Calculated properties

Formula	Symmetry	Method	Remark	Result
Nb2MoS2Se4	P3m1	GFN1-xTB (tight binding)	doubtful: it relaxed to a cell whose proportions differ from the given one's by over 8%	unit cell volume 163.7 Å³; number of formula units Z 1; volume per atom 18.19 Å³
Al3BSb2As2	Pmm2, orthorhombic	PBE	-	conventional cell volume 192.0 Å³; number of formula units Z 1
TaPtSn	F-43m, cubic	r2SCAN	-	unit-cell volume 245.3 Å³; number of formula units Z 4
TiMo2Te6	C2/m	r²SCAN+rVV10	-	volume of the conventional unit cell 479.2 Å³; number of formula units Z 2; volume per atom 26.62 Å³